Computed values

| Crystal | Space group | Functional | Hull distance [meV atom⁻¹] | Cohesive energy (E$_{coh}$) [eV/atom] | Density of states at the Fermi level [per eV per atom] | Unrenormalized Sommerfeld coefficient γ$_{0}$ [mJ/(mol K²)] | Density ρ [g/cm^3] | Formation energy with SOC [eV/atom] |
|---|---|---|---|---|---|---|---|---|
| tetragonal SrSn$_{8}$ | I4/mmm | r2SCAN meta-GGA | 215 | 3.08 | 0.56 | 11.88 | 6.67 | 0.017 |
| orthorhombic TlPu$_{2}$S$_{6}$ | Immm | r2SCAN meta-GGA | 0.0 | 4.28 | 0.37 | 7.92 | 6.55 | -1.342 |